Crystal  Symmetry  Method  Result
Ba4K2O5  R-3m  r2SCAN+rVV10  conventional cell volume (hexagonal axes) 678.1 Å³; number of formula units Z 3
As2Cu2Er  P-3m1  DFT-PBEsol  conventional cell volume (5 atoms) 89.38 Å³
NiAl7  P-6m2  PET-OMat-S (machine-learned potential)  conventional cell volume 123.8 Å³; number of atoms in the cell 8
K2IrTe3O12  C2/m  DFT (r2SCAN)  conventional cell volume 514.1 Å³; number of atoms in the cell 36